First-principles data

| formula | symmetry | functional | result |
|---|---|---|---|
| triclinic RbSb2Te4 | P-1 | r²SCAN+rVV10 | EFG tensor eigenvalue V_zz for Rb -1.97 ×10²¹ V/m²; quadrupole asymmetry parameter for rubidium 0.53; Rb NQCC (absolute value) 6.37 MHz; highest pure quadrupole resonance frequency of rubidium 3.33 MHz |
| tetragonal Co2RhPd | P4/mmm | r2SCAN | EFG tensor eigenvalue V_zz for Pd 3.21 ×10²¹ V/m²; quadrupole asymmetry parameter for palladium 0.00; Pd NQCC (absolute value) 51.1 MHz; highest pure quadrupole resonance frequency of palladium 15.3 MHz |
| monoclinic Pa8TiS17 | C2/m | r2SCAN | EFG tensor eigenvalue V_zz for Ti -5.52 ×10²¹ V/m²; quadrupole asymmetry parameter for titanium 0.08; Ti NQCC (absolute value) 33.0 MHz; highest pure quadrupole resonance frequency of titanium 7.06 MHz |
| monoclinic K2LiBS3 | C2 | r2SCAN | EFG tensor eigenvalue V_zz for Li 0.083 ×10²¹ V/m²; quadrupole asymmetry parameter for lithium 0.39; Li NQCC (absolute value) 0.080 MHz; highest pure quadrupole resonance frequency of lithium 0.041 MHz; EFG tensor eigenvalue V_zz for B 2.35 ×10²¹ V/m²; quadrupole asymmetry parameter for boron 0.14 |
| orthorhombic ScZnSi | Pnma | r2SCAN | EFG tensor eigenvalue V_zz for Sc -0.88 ×10²¹ V/m²; quadrupole asymmetry parameter for scandium 0.24; Sc NQCC (absolute value) 4.68 MHz; highest pure quadrupole resonance frequency of scandium 0.996 MHz; EFG tensor eigenvalue V_zz for Zn 2.92 ×10²¹ V/m²; quadrupole asymmetry parameter for zinc 0.17 |
| tetragonal ZrSnTe | P4/nmm | r2SCAN | EFG tensor eigenvalue V_zz for Te -4.30 ×10²¹ V/m²; quadrupole asymmetry parameter for tellurium 0.00 |
| monoclinic C6H4AgN3O3 | P21/c | r²SCAN+rVV10 | EFG tensor eigenvalue V_zz for Ag -9.70 ×10²¹ V/m²; quadrupole asymmetry parameter for silver 0.09 |
| monoclinic YCu11Si | C2/m | r2SCAN | EFG tensor eigenvalue V_zz for Y -1.01 ×10²¹ V/m²; quadrupole asymmetry parameter for yttrium 0.72; EFG tensor eigenvalue V_zz for Si 1.89 ×10²¹ V/m²; quadrupole asymmetry parameter for silicon 0.50 |
| tetragonal Sr2Pb2ErCu3O8 | P4/mmm | r²SCAN+U | EFG tensor eigenvalue V_zz for Sr -0.93 ×10²¹ V/m²; quadrupole asymmetry parameter for strontium 0.00; Sr NQCC (absolute value) 6.85 MHz; highest pure quadrupole resonance frequency of strontium 1.14 MHz; EFG tensor eigenvalue V_zz for Pb -62.2 ×10²¹ V/m²; quadrupole asymmetry parameter for lead 0.00 |
| orthorhombic MgSO3 | Pnma | r2SCAN | EFG tensor eigenvalue V_zz for Mg -1.40 ×10²¹ V/m²; quadrupole asymmetry parameter for magnesium 0.76; Mg NQCC (absolute value) 6.75 MHz; highest pure quadrupole resonance frequency of magnesium 1.86 MHz; EFG tensor eigenvalue V_zz for S -19.1 ×10²¹ V/m²; quadrupole asymmetry parameter for sulfur 0.14 |
| orthorhombic ErPdP | Pnma | r2SCAN | EFG tensor eigenvalue V_zz for P 5.03 ×10²¹ V/m²; quadrupole asymmetry parameter for phosphorus 0.34 |
| monoclinic CsAcVS4 | P21/m | r²SCAN+rVV10 | EFG tensor eigenvalue V_zz for V -8.36 ×10²¹ V/m²; quadrupole asymmetry parameter for vanadium 0.23; V NQCC (absolute value) 10.5 MHz; highest pure quadrupole resonance frequency of vanadium 2.24 MHz |
| triclinic Co2Fe3P6TeO24 | P1 | r²SCAN+U | EFG tensor eigenvalue V_zz for Te -6.13 ×10²¹ V/m²; quadrupole asymmetry parameter for tellurium 0.08 |
| monoclinic FrRaNbSe4 | P21/m | r²SCAN+rVV10 | EFG tensor eigenvalue V_zz for Fr 7.28 ×10²¹ V/m²; quadrupole asymmetry parameter for francium 0.53; EFG tensor eigenvalue V_zz for Ra -14.5 ×10²¹ V/m²; quadrupole asymmetry parameter for radium 0.90; EFG tensor eigenvalue V_zz for Nb -3.31 ×10²¹ V/m²; quadrupole asymmetry parameter for niobium 0.37 |
| Ra2Cu2PaSe5 | C2/m | r²SCAN+rVV10 | EFG tensor eigenvalue V_zz for Ra -12.5 ×10²¹ V/m²; quadrupole asymmetry parameter for radium 0.26; EFG tensor eigenvalue V_zz for Cu 1.90 ×10²¹ V/m²; quadrupole asymmetry parameter for copper 0.20; Cu NQCC (absolute value) 10.1 MHz; highest pure quadrupole resonance frequency of copper 5.09 MHz |
| monoclinic C13H12BrN3O4 | Cc | r²SCAN+rVV10 | EFG tensor eigenvalue V_zz for Br 74.6 ×10²¹ V/m²; quadrupole asymmetry parameter for bromine 0.07; Br NQCC (absolute value) 557 MHz; highest pure quadrupole resonance frequency of bromine 279 MHz |
| tetragonal SrNiAgGe2 | I-4m2 | r2SCAN | EFG tensor eigenvalue V_zz for Sr -0.05 ×10²¹ V/m²; quadrupole asymmetry parameter for strontium 0.00; Sr NQCC (absolute value) 0.362 MHz; highest pure quadrupole resonance frequency of strontium 0.060 MHz; EFG tensor eigenvalue V_zz for Ni 0.25 ×10²¹ V/m²; quadrupole asymmetry parameter for nickel 0.00 |
| orthorhombic Mg2Al | Cmcm | r2SCAN | EFG tensor eigenvalue V_zz for Al -0.43 ×10²¹ V/m²; quadrupole asymmetry parameter for aluminum 0.42; Al NQCC (absolute value) 1.53 MHz; highest pure quadrupole resonance frequency of aluminum 0.444 MHz |
| tetragonal Ca2PtGa7 | P-4m2 | r2SCAN | EFG tensor eigenvalue V_zz for Ca -0.74 ×10²¹ V/m²; quadrupole asymmetry parameter for calcium 0.45; Ca NQCC (absolute value) 0.729 MHz; highest pure quadrupole resonance frequency of calcium 0.153 MHz |
| orthorhombic Hf3FeB7 | Cmcm | r2SCAN | EFG tensor eigenvalue V_zz for Fe -1.34 ×10²¹ V/m²; quadrupole asymmetry parameter for iron 0.25 |
| orthorhombic BaAuInGa2 | Imm2 | r2SCAN | EFG tensor eigenvalue V_zz for Ba 6.76 ×10²¹ V/m²; quadrupole asymmetry parameter for barium 0.03; Ba NQCC (absolute value) 38.6 MHz; highest pure quadrupole resonance frequency of barium 19.3 MHz; EFG tensor eigenvalue V_zz for In -9.25 ×10²¹ V/m²; quadrupole asymmetry parameter for indium 0.03 |
| Ta4Mn5Al | P4/mmm | r2SCAN | EFG tensor eigenvalue V_zz for Al -0.76 ×10²¹ V/m²; quadrupole asymmetry parameter for aluminum 0.00; Al NQCC (absolute value) 2.69 MHz; highest pure quadrupole resonance frequency of aluminum 0.807 MHz |
| orthorhombic AgIn2SbTe2 | Cmc21 | r²SCAN+rVV10 | EFG tensor eigenvalue V_zz for Ag -4.60 ×10²¹ V/m²; quadrupole asymmetry parameter for silver 0.78; EFG tensor eigenvalue V_zz for In -12.4 ×10²¹ V/m²; quadrupole asymmetry parameter for indium 0.14; In NQCC (absolute value) 232 MHz; highest pure quadrupole resonance frequency of indium 38.6 MHz |
| Sr2P | Cmce | r²SCAN+rVV10 | EFG tensor eigenvalue V_zz for Sr 1.18 ×10²¹ V/m²; quadrupole asymmetry parameter for strontium 0.05; Sr NQCC (absolute value) 8.68 MHz; highest pure quadrupole resonance frequency of strontium 1.45 MHz; EFG tensor eigenvalue V_zz for P 2.07 ×10²¹ V/m²; quadrupole asymmetry parameter for phosphorus 0.06 |